Simulation summary

compound	symmetry	functional	result
CCrN4Nb4	#160	GGA-PBE	unit cell volume (hexagonal axes) 316.0 Å³; number of atoms in the cell 30
Li2PbSnSeS3	Cm	r2SCAN meta-GGA	unit cell volume 375.0 Å³; number of formula units Z 2